Simulation summary

CoNiSi₆Ti in Imm2
functional: GGA-PBEsol
conventional cell volume (18 atoms): 245.7 Å³
volume per atom: 13.65 Å³

La₄N₂Se₃ in C2/m
functional: r2SCAN+rVV10
conventional cell volume (Z = 2): 457.6 Å³

Au₄ClK₅ in R-3m
functional: r²SCAN
conventional cell volume (hexagonal axes): 895.2 Å³
number of formula units Z: 3

LuCuSn in P63mc
functional: r²SCAN
conventional cell volume (6 atoms): 122.4 Å³

Cs₂KSb in P6₃/mmc
functional: HSE06+D3
conventional cell volume (Z = 2): 372.8 Å³

Ag₃InZn in P2₁3
functional: GGA-PBEsol
conventional cell volume (20 atoms): 344.4 Å³

AlIr₅Nb₄ in P4/mmm
functional: r²SCAN
conventional cell volume: 153.6 Å³
number of formula units Z: 1

In2TaNbO8 in C2
functional: GGA-PBEsol
conventional cell volume: 581.0 Å³
number of atoms in the cell: 48
volume per atom: 12.10 Å³

AgCaScSe₃ in P2₁/m
functional: r²SCAN
conventional cell volume: 276.1 Å³
number of formula units Z: 2

Be₃LuOs₂ in P6/mmm
functional: r²SCAN
conventional cell volume: 80.16 Å³
number of atoms in the cell: 6
volume per atom: 13.36 Å³

WC-type hafnium(III) nitride
functional: GGA-PBEsol
conventional cell volume (Z = 1): 23.28 Å³
volume per atom: 11.64 Å³

CoCu₂Pt in R3m
functional: GGA-PBEsol
conventional cell volume (hexagonal axes, 12 atoms): 147.6 Å³
volume per atom: 12.30 Å³

BBe₈Cl₃F₁₆ in P2
functional: r²SCAN
conventional cell volume (28 atoms): 501.2 Å³

magnesium monosulfide in P3m1
functional: GGA-PBEsol
conventional cell volume: 361.0 Å³
number of atoms in the cell: 16

Mo₂Ru₃ in R-3m
functional: GGA-PBE
conventional cell volume (hexagonal axes): 219.8 Å³
number of atoms in the cell: 15

glaserite tripotassium sodium disulfate
functional: r2SCAN+rVV10
conventional cell volume: 197.1 Å³
number of atoms in the cell: 14
volume per atom: 14.08 Å³

Ga₃La₃RhSn₂ in P-62m
functional: r²SCAN
conventional cell volume: 223.7 Å³
number of formula units Z: 1

Hf4Ta4Mn3Ru5 in P-43m
functional: r²SCAN
conventional cell volume: 251.2 Å³
number of atoms in the cell: 16

MoTa in Fd-3m
functional: GGA-PBEsol
conventional cell volume (Z = 8): 261.2 Å³
volume per atom: 16.33 Å³

trimolybdenum phosphide in I-42m
functional: GGA-PBE
conventional cell volume (32 atoms): 467.8 Å³

Pb₅Sn₂Te₇ in Immm
functional: GGA-PBEsol
conventional cell volume: 918.1 Å³
number of atoms in the cell: 28

Ru₄Sc₁₁ in Fm-3m
functional: r²SCAN
conventional cell volume: 2371 Å³
number of atoms in the cell: 120

Ag₂GaInSe₄ in I-42m
functional: r2SCAN+SOC
conventional cell volume: 422.0 Å³
number of formula units Z: 2

F₆InSc in R-3
functional: r²SCAN
conventional cell volume (hexagonal axes, 24 atoms): 366.7 Å³
volume per atom: 15.28 Å³

Cu₂GeTe₄Zn in I-4
functional: r²SCAN
conventional cell volume (Z = 2): 434.9 Å³

IrIn2 in I4/mcm
functional: vdW-DF-cx
conventional cell volume: 237.2 Å³
number of atoms in the cell: 12
volume per atom: 19.77 Å³

AuNi in Pm-3m
functional: r2SCAN+rVV10
conventional cell volume (2 atoms): 27.40 Å³

CrMo₂N₄Ru in P3m1
functional: GGA-PBEsol
conventional cell volume (Z = 1): 74.25 Å³

sodium trifluorocuprate in Pnma
functional: HSE
conventional cell volume (20 atoms): 240.6 Å³

Sc3Bi in I4/mmm
functional: r²SCAN
conventional cell volume: 191.8 Å³
number of formula units Z: 2

AgMn2AlTe4 in P-4m2
functional: r2SCAN+rVV10
conventional cell volume (8 atoms): 228.0 Å³
volume per atom: 28.50 Å³

F₂Pd₅Si₂ in P-1
functional: r²SCAN
conventional cell volume: 1041 Å³
number of formula units Z: 8